At the DFT-r2SCAN level, Cs2 O12 Te3 U1 (No. 166) shows a magnetic moment at the U site of 0.94 μ_B.

According to DFT-r2SCAN, Nb5W4Mn (P4/mmm) has a magnetic moment at the Mn site of 2.57 μ_B.

According to r²SCAN+rVV10, NpSe4Br6 (P-1) has a magnetic moment at the Np site of 2.95 μ_B.

According to r²SCAN+rVV10, Br2 Gd1 I4 Rb3 (No. 5) has a magnetic moment at the Gd site of 6.98 μ_B.

At the DFT-r2SCAN level, Ir4 Mn3 Ni1 (No. 47) shows a magnetic moment at the Ni site of 0.55 μ_B.

At the DFT-r2SCAN level, Ba1 Cu2 Eu1 F2 S2 (No. 99) shows a magnetic moment at the Eu site of 6.72 μ_B.

According to r²SCAN+rVV10, N1 Sn1 Sr3 (No. 221) has a magnetic moment at the Sn site of 0.21 μ_B.

According to r²SCAN+U, Li4CuWO6 (C2) has a magnetic moment at the Cu site of 0.70 μ_B.

At the DFT-r2SCAN level, Mn5Rh6Sb (Immm) shows a magnetic moment at the Sb site of -0.04 μ_B.

At the r²SCAN+U level, Cl5 Cs2 F1 U1 (No. 8) shows a magnetic moment at the U site of 1.60 μ_B.

According to r²SCAN+U, Cu1 F6 Mg2 (No. 64) has a magnetic moment at the Cu site of 0.80 μ_B.